| Compound | Space group | Functional | Static index of refraction (electronic only) | High-frequency relative permittivity | Real refractive index (589 nm) | Birefringence Δn at long wavelengths | Birefringence Δn at 589 nm | Abbe's number |
|---|---|---|---|---|---|---|---|---|
| FrCuThS3 | Cmcm | r2SCAN+rVV10 shifted to the HSE06 gap | 2.29 | 5.24 | 2.41 | 0.189 | 0.242 | 14 |
| Ba2CaZn3F12 | R-3m | r2SCAN shifted to the HSE06 gap | 1.51 | 2.27 | 1.52 | 0.009 | 0.009 | 90 |